Calculations on ScHfN2 (P4/mmm, no. 123) with PET-OMAD-S (machine-learned potential) yield a volume of the unit cell (Z = 1) of 44.72 Å³.

With PBEsol, we obtain for Sc4SiGe3 (Cm, no. 8) a cell volume V of 293.3 Å³, a number of formula units Z of 2 and a volume per atom of 18.33 Å³.

With vdW-DF-cx, we obtain for gallium monoselenide (Pnnm, no. 58) a cell volume V of 179.1 Å³ and a number of formula units Z of 4.

Calculations on Cd9Zn2HgS12 (Cm, no. 8) with Stillinger-Weber (force field) yield a volume of the conventional unit cell (48 atoms) of 1151 Å³.

Calculations on Pb3Zn3STe5 (P3m1) with PET-OMat-S+D3(BJ) (machine-learned potential) yield a unit cell volume of 413.5 Å³, a number of atoms in the cell of 12 and a volume per atom of 34.46 Å³.

Calculations on Ba4Ir2CuAu (Pm, no. 6) with PET-OMat-S (machine-learned potential) yield a unit cell volume (Z = 1) of 303.5 Å³ and a volume per atom of 37.93 Å³.

With rev-vdW-DF2, we obtain for niobium(IV) sulfide (R-3m, no. 166) a conventional cell volume (hexagonal axes) of 176.7 Å³ and a number of formula units Z of 3.

With PBEsol, we obtain for V3W5 (Im-3m, no. 229) a cell volume V (Z = 2) of 234.3 Å³.